DFT results

Within PET-OMAD-S (machine-learned potential), TaNO (C2/m, #12) is found to have a unit cell volume of 321.2 Å³ and a number of formula units Z of 8.
Within LDA, LaCO3F (P-62m, #189) is found to have a unit-cell volume (Z = 3) of 215.1 Å³ and a volume per atom of 11.95 Å³.
AlB2-type chromium diboride was studied in r²SCANh, where its unit-cell volume (3 atoms) equals 23.79 Å³.
CuPt5Zn2 (I4/mmm, #139) was studied in r2SCAN, where its conventional cell volume equals 229.9 Å³, its number of atoms in the cell equals 16 and its volume per atom equals 14.37 Å³.